First-principles data

Calculations on glassy Ga0.05Ge0.2Se0.75 with r2SCAN+rVV10 (remark: a learned potential made the glass; this method failed its lab check; its conductivities tend to be low) yield a 100 K thermal conductivity by the Allen-Feldman (AF) method of 0.128 W/m-K, a 150 K thermal conductivity by the Allen-Feldman (AF) method of 0.136 W/m-K, a 200 K thermal conductivity by the Allen-Feldman (AF) method of 0.140 W/m-K, a 250 K thermal conductivity by the Allen-Feldman (AF) method of 0.142 W/m-K, a 400 K thermal conductivity by the Allen-Feldman (AF) method of 0.144 W/m-K and a 500 K thermal conductivity by the Allen-Feldman (AF) method of 0.145 W/m-K.

Calculations on AgMn2GaSe4 (silver manganese gallium selenide) (I-42m) (on the lattice of AgCd2GaSe4) with r²SCAN yield a net magnetic moment μ of 1.25 μB/atom.

With r2SCAN+U and HSE06, we obtain for TmCrO4 (I4122) (remark: signs depend on the cell's orientation) a piezoelectric strain coefficient d14 of 2.4 pC/N.

Calculations on B2 cobalt monosilicide(100) surface (terminated by a half layer of Si over Co) with r²SCAN yield an average surface stress (f_xx + f_yy)/2 (positive in tension) of 2.4 N/m.

Calculations on ScZr2Zn6 (P6/mmm) with r²SCAN yield a plasma frequency of 3.98 eV, a root mean square (RMS) electron velocity on the Fermi surface of 4.41 ×10⁵ m/s, a figure of merit ρ_0λ of 14.2 ×10⁻¹⁶ Ω m², a plasma frequency along the direction where it is lowest of 3.56 eV, an ω_p,max of 4.71 eV and a resistivity–mean free path product along the best axis of 9.95 ×10⁻¹⁶ Ω m².

Calculations on Na2AsBr5 (C2) with r2SCAN+rVV10 shifted to the HSE06 gap yield a calculated absorption threshold measured from the band-gap energy of 0.05 eV, a photon energy hν at the 10 per micron onset of direct absorption of 2.62 eV, an α_dir(589 nm) of 0.00 per μm and a limiting efficiency of a 0.5-micrometre-thick solar cell based on the direct absorption spectrum of 11.9 %.

Calculations on NiHfCl6 (nickel hafnium chloride) (P-31c) with r2SCAN+U+rVV10 yield a phonon free energy F_ph(50 K) of 33 meV atom⁻¹, a phonon free energy F_ph(100 K) of 29 meV atom⁻¹, a phonon free energy F_ph(200 K) of 9 meV atom⁻¹, a phonon free energy F_ph(298 K) of -20 meV atom⁻¹, a phonon free energy F_ph(600 K) of -154 meV atom⁻¹ and a phonon free energy F_ph(1000 K) of -391 meV atom⁻¹.

With r²SCAN, we obtain for triclinic Cu4O(AsO4)2 a nearest-neighbour bond length d(As–O) of 1.67 Å and a nearest-neighbour bond length d(Cu–O) of 1.91 Å.

Calculations on intermetallic AlPtCu4 (F-43m) with PET-OMAD-S (machine-learned potential) yield a K_0 of 169 GPa.

Calculations on Ba2OF2 (P42/mcm) with r²SCAN yield a main component V_zz of the EFG tensor at Ba of 12.9 ×10²¹ V/m², a quadrupole asymmetry parameter for barium of 0.04, a magnitude of the Ba quadrupole coupling constant of 73.4 MHz, a highest zero-field quadrupole resonance frequency of the Ba nuclei of 36.7 MHz, a main component V_zz of the EFG tensor at O of 0.45 ×10²¹ V/m² and a quadrupole asymmetry parameter for oxygen of 0.00.

Calculations on melt-quenched amorphous Zr0.68Si0.32 with r²SCAN (remark: a learned potential made the glass) yield a density ρ of 5.85 g/cm³.

Calculations on Ca4AgSnN2 (calcium silver tin nitride) (Amm2) with r²SCAN yield a rigidity modulus of 30.2 GPa, a Young's modulus of 75.9 GPa, a Poisson's ratio σ of 0.26, a density ρ of 4.05 g/cm³, a bulk modulus of elasticity of 51.5 GPa and a universal elastic anisotropy (A_U) of 0.35.